DFT results

DFT (PBEsol) run on Mg2Zn2Se3Te (R3m) finished: V/N = 25.6 Å³/atom
dielectric-dependent PBE0 run on amorphous Ta0.6Ti0.4O2.3 on an InGaAs2 substrate (remark: a learned potential made the glass; this method failed its lab check) finished: computed E_g,ins = 5.302 eV
r2SCAN+rVV10 run on C20H40Ag2N2O6S8 (P-1, #2) finished: Bader partial charge averaged over Ag sites = 0.44 e, Bader partial charge averaged over C sites = -0.07 e, Bader partial charge averaged over O sites = -0.59 e, Bader partial charge averaged over N sites = 0.86 e, Bader partial charge averaged over H sites = 0.06 e, Bader partial charge averaged over S sites = -0.03 e
r2SCAN + SOC run on Cr2SeS2 (Immm, #71) finished: magnetocrystalline anisotropy constant = 0.31 MJ/m³, magneto-crystalline anisotropy energy E_MCA = 0.093 meV per magnetic atom
r2SCAN+U run on Zn2CuTl3F9 (C2/m, #12) finished: E_hull = 9 meV atom⁻¹, theoretical density = 7.71 g/cc, SOC-corrected formation energy = -2.171 eV per atom
DFT (PBEsol) run on SiSe2 (C2, #5) finished: average of the 2 shortest interatomic distances from the Se site = 2.292 Å
r2SCAN meta-GGA run on RbRuF5 (C2/c) finished: DOS effective mass m_d* of the conduction band = 26 m₀, 300 K effective density of conduction-band states N_C = 3.3e+21 per cm³, splitting between the lowest CB and the next like-spin CB = 0.31 eV, hole effective mass m_h* = 9.9 m₀, m_dh* = 17 m₀, hole effective density of states (Nv) at 300 K = 1.8e+21 per cm³
r2SCAN+rVV10 run on Ca5Sb3O (I4/mcm, #140) (remark: elastically unstable) finished: stiffness matrix element C11 = 86.8 GPa, stiffness matrix element C12 = 18.4 GPa, stiffness matrix element C13 = 29.6 GPa, stiffness matrix element C33 = 81.0 GPa, stiffness matrix element C44 = 40.3 GPa, stiffness matrix element C66 = -7.0 GPa
r2SCAN meta-GGA run on Sc4YSe6 (Cmcm, #63) finished: computed electronic band gap = 0.00 eV
r2SCAN meta-GGA run on CaCu5-type Cu5Sr (10-11) surface, Cu termination above Cu and Cu finished: work function = 4.21 eV
r2SCAN+U run on Mn3OF5 (P-1, #2) finished: Bader partial charge averaged over Mn sites = 1.75 e, Bader partial charge averaged over O sites = -1.18 e, Bader partial charge averaged over F sites = -0.81 e
r2SCAN meta-GGA run on AlAgLa3 (C2/m, #12) finished: avg. Bader vol. (La) = 27.8 Å^3, avg. Bader vol. (Ag) = 30.9 Å^3, avg. Bader vol. (Al) = 32.2 Å^3
r2SCAN meta-GGA run on Sn2Y4Ge (C2/m, #12) finished: avg. Bader vol. (Y) = 18.9 Å^3, avg. Bader vol. (Sn) = 41.3 Å^3, avg. Bader vol. (Ge) = 36.0 Å^3
r2SCAN+rVV10 run on SnCs2SbH (P21/m, #11) finished: hole effective mass at 13° from the normal to the ab plane = 0.38 m₀, hole effective mass along b = 0.81 m₀, hole effective mass m_h* at 13° from [100] = 3.6 m₀
r2SCAN meta-GGA run on PdIrLaAs2 (P4/nmm, #129) finished: V/N = 19.2 Å³/atom
r2SCAN meta-GGA run on AlCr3V (Cm, #8) finished: plasma frequency = 2.67 eV, v_F,rms = 2.38 ×10⁵ m/s, product of resistivity and mean free path = 18.2 ×10⁻¹⁶ Ω m², minimum plasma energy ħω_p = 1.55 eV, largest principal value of ω_p = 3.95 eV, ρλ along the most favorable axis = 9.19 ×10⁻¹⁶ Ω m²